Computed values

Sr3Zn4Ge4 (Immm) was studied in r²SCAN, where its elastic modulus c11 equals 135 GPa, its elastic modulus c12 equals 23.9 GPa, its elastic modulus c13 equals 33.0 GPa, its elastic modulus c22 equals 86.2 GPa, its elastic modulus c23 equals 29.8 GPa and its elastic modulus c33 equals 129 GPa. PtGeSe (Pca21, #29) (evaluated at temperature T = 300 K) was studied in r²SCAN, where its upper cut-off frequency enclosing 50% of the integrated spectral thermal conductivity κ(ω) for 100 nm grains equals 70 cm-1 and its upper cut-off frequency enclosing 90% of the integrated spectral thermal conductivity κ(ω) for 100 nm grains equals 129 cm-1. Nb8Re (I4/mmm, #139) (external pressure of 12 GPa) was studied in GFN1-xTB (tight binding), where its cell volume per atom equals 16.9 Å3/atom. MgZn7Se8 (F-43m, #216) was studied in r²SCAN, where its gravimetric heat capacity (T = 300 K) equals 0.341 J/g·K.